Q: What does rev-vdW-DF2 give for 3R-TaS2 (R3m)?
A: The magnetic moment per formula unit is 0.00 μB.

Task: estimate the r2SCAN result for the strontium ruthenium palladium arsenide SrRuPdAs2 (I-4m2, tetragonal).
Answer: magnetic moment per formula unit 0.12 μB

Task: estimate the r2SCAN result for Dy6Pt2O (P21/c) (remark: 4f moments left out; the magnetic order is undecided).
Answer: magnetic moment per formula unit 0.56 μB

Q: What does r2SCAN give for the sodium cobalt hydride NaCoH4 (Cmcm, orthorhombic)?
A: The M_tot per f.u. is 0.00 μB.

Q: What does optB86b-vdW give for B19 TiAu (Pmma) (remark: other calculations of this phase find no net moment)?
A: The total magnetic moment is 0.86 μB per formula unit.

Task: estimate the r2SCAN result for Fe3O6Sr2Te (I4/mmm, tetragonal).
Answer: magnetic moment per formula unit 0.00 μB

Task: estimate the r2SCAN+rVV10 result for Cs2Ba4Ag20Au3 intermetallic (R3m, rhombohedral).
Answer: net magnetic moment 0.00 μB per formula unit

Q: What does r2SCAN give for the ruthenium niobium oxide RuNbO4 (Cmmm, orthorhombic)?
A: The M_tot per f.u. is 0.00 μB.

Task: estimate the r2SCAN result for the cerium cobalt phosphide CeCo2P2 (P4/nmm, tetragonal) (remark: the magnetic order is undecided).
Answer: magnetic moment 0.00 μB/formula unit

Task: estimate the r2SCAN result for the strontium ruthenium iron oxide Sr2RuFeO6 (P4/mmm, tetragonal) (remark: other calculations of this phase find no net moment).
Answer: total spin moment 6.51 μB/formula unit

Task: estimate the r2SCAN result for Hf2ZrC2 (R-3m).
Answer: net moment 0.00 μB/formula unit

Q: What does TPSS give for the rubidium rhenium hydride Rb3ReH6 (Fm-3m, cubic) (remark: another spin order may be lower)?
A: The magnetic moment is 2.0 μB/formula unit.

Task: estimate the r2SCAN+rVV10 result for Ag2GeK2Se4 (Fddd, orthorhombic).
Answer: total spin moment 0.00 μB per formula unit

Task: estimate the r2SCANh result for the lutetium scandium aluminum oxide LuScAl2O6 (Pmc2_1, orthorhombic).
Answer: total spin moment 0.00 μB/formula unit

Task: estimate the r2SCAN result for the magnesium tantalum oxide Mg3TaO5 (Cm, monoclinic).
Answer: total magnetic moment 0.00 μB/formula unit

Q: What does r2SCAN+rVV10 give for SrAuSb (I41md)?
A: The net moment per formula unit is 0.00 μB.

Task: estimate the r2SCAN result for La3Sn4 intermetallic (Cmcm, orthorhombic).
Answer: total magnetic moment 0.00 μB/formula unit

Task: estimate the r2SCAN result for magnesium orthosilicate (Cmc2_1, orthorhombic).
Answer: net moment per formula unit 0.00 μB

Q: What does r2SCAN+rVV10 give for the zinc zirconium niobium oxide ZnZrNb2O8 (C2/c, monoclinic)?
A: The total magnetic moment is 0.00 μB per formula unit.

Q: What does r2SCAN give for K2NiF4-type CoLaO4Sr (I4mm, tetragonal)?
A: The net magnetisation is 0.00 μB per formula unit.

Q: What does HSE06 give for BLiO3Zn (Cc, monoclinic)?
A: The total spin moment per formula unit is 0.00 μB.

Task: estimate the r2SCAN+rVV10 result for NiHfS2 (P63mc).
Answer: net magnetic moment 0.00 μB/formula unit

Task: estimate the optB86b-vdW result for GdC2 (I4/mmm) (remark: in its own antiferromagnetic order).
Answer: magnetic moment 0.00 μB per formula unit

Q: What does r2SCAN give for LaGd3Pt4Bi4 intermetallic (P-43m, cubic) (remark: another spin order may be lower)?
A: The magnetic moment per formula unit is 21.03 μB.

Q: What does r2SCAN give for Ti5InAl4 (P4/mmm)?
A: The magnetic moment is 0.00 μB per formula unit.

Q: What does r2SCAN give for Fe5(PO4)4 (P-1)?
A: The magnetic moment per formula unit is 0.00 μB.

Task: estimate the LDA result for SrMnGa3 (Pm-3m).
Answer: magnetic moment 0.00 μB per formula unit

Q: What does r2SCAN give for CoNiFe6 intermetallic (Cmmm, orthorhombic) (remark: another spin order may be lower)?
A: The total spin moment is 18.59 μB/formula unit.

Q: What does PBEsol give for Pd2Cu3Ni2 intermetallic (R3m, rhombohedral) (remark: another spin order may be lower)?
A: The total magnetic moment per formula unit is 0.77 μB.

Task: estimate the SCAN result for the manganese silver gallium silicide Mn2Ag4GaSi (R-3m, rhombohedral) (remark: another spin order may be lower).
Answer: total magnetic moment 8.55 μB per formula unit

Q: What does LDA give for the scandium copper manganese germanide ScCuMnGe2 (I-4m2, tetragonal) (remark: another spin order may be lower)?
A: The net moment is 2.45 μB/formula unit.

Task: estimate the r2SCAN result for WFe2Ni (P4/mmm).
Answer: net moment 2.03 μB/formula unit